Calculated properties

[r²SCAN] amorphous Ta55Hf27Zr10Nb8 oxide (remark: a learned potential made the glass): static relative permittivity = 17.959
[r²SCAN] amorphous zinc germanium oxide (Ge/(Zn+Ge) = 0.24) (remark: a learned potential made the glass): static relative permittivity = 10.8
[r²SCAN] a-Ga–As–Se (30 at.% Ga, 21 at.% As and 49 at.% Se) (remark: a learned potential made the glass): static relative permittivity = 11.307
[r²SCAN] a-Ge–Sb–Se (10 at.% Ge, 33 at.% Sb and 57 at.% Se) (remark: a learned potential made the glass): static relative permittivity = 22.587